Computed values

Formula & Space group & System & Theory & Remark & Configurational energy relative to the ordered P$\bar{3}$m1 structure containing 50% unlike pairs [meV atom⁻¹] \\
\hline
ordered In$_{0.5}$Sc$_{0.5}$N & P$\bar{3}$m1 & P$\bar{3}$m1 atomic arrangement with 25% mixed pairs & revM06 & doubtful: it includes the strain energy of another functional's geometry & -6.886 \\